Simulation summary

## Ni2CuAl in I-4m2, no. 119
SevenNet-l3i5 (machine-learned potential) results
cell volume (Z = 2): 92.33 Å³
volume per atom: 11.54 Å³

## Li6MgO4 in P63mc
rigid-ion Morse (force field) results
cell volume: 200.8 Å³
number of formula units Z: 2
volume per atom: 9.126 Å³

## Lu2Mn3NiSi4 in C222, no. 21
PBEsol results
unit cell volume: 289.2 Å³
number of atoms in the cell: 20

## AlSiS3 in P-31m, no. 162
HSE06+D3 results
cell volume (10 atoms): 198.2 Å³

## RhInSb in F-43m
r2SCAN+rVV10 results
cell volume V (Z = 4): 252.7 Å³

## Zr4Ti3SnO16 in Pmm2, no. 25
PBEsol results
unit cell volume: 283.1 Å³
number of atoms in the cell: 24

## LaGdS2 in R-3m, no. 166
r2SCAN results
unit cell volume (hexagonal axes, Z = 3): 283.7 Å³

## YAgGe2S4 in P2/m, no. 10
TM results
cell volume: 161.6 Å³
number of formula units Z: 1